Computed values

| Compound | Space group | Case | Functional | Remark | Seebeck coefficient at 900 K (doping 1e+18 per cm³) [μV/K] | Seebeck coefficient at 900 K (doping 1e+19 per cm³) [μV/K] | Seebeck coefficient at 900 K (doping 1e+20 per cm³) [μV/K] | Seebeck coefficient at 900 K (doping 1e+21 per cm³) [μV/K] |
|---|---|---|---|---|---|---|---|---|
| monoclinic PbP7 | P21/c | mobile electrons | r2SCAN + SOC | The undoped crystal's own electrons and holes change the coefficient by 10 μV/K or more up to 10¹⁹ per cm³ at 900 K, and the second set's often at heavier doping and lower temperature too. Those values hang on the gap, and on giving electrons and holes the same relaxation time. r2SCAN usually makes a gap too narrow. HSE06 gives these bands a gap of 1.21 eV | -104 | -487 | -309 | -129 |